First-principles data

With r²SCAN, we obtain for GaN covered by a-Al0.9Pr0.1O0.91N0.39 (remark: a learned potential made the glass) an insulator density of 3.41 g cm⁻³ and an insulator's high-frequency relative permittivity ε_∞ of 3.33.

With r²SCAN, we obtain for InGaAs2 covered by a-AlGaO3 (remark: a learned potential made the glass; this method failed its lab check) an insulator density of 3.887 g cm⁻³ and an insulator's high-frequency relative permittivity ε_∞ of 2.937.

Calculations on GaN covered by a-Al0.5Si0.5O1.5N0.17 with r²SCAN (remark: a learned potential made the glass) yield an insulator density of 2.47 g cm⁻³ and an insulator's high-frequency relative permittivity ε_∞ of 2.43.

With r²SCAN, we obtain for amorphous Al0.5Si0.5O0.39N0.91 on Si (remark: a learned potential made the glass; this method failed its lab check) an insulator density of 2.695 g cm⁻³ and an insulator's high-frequency relative permittivity ε_∞ of 3.423.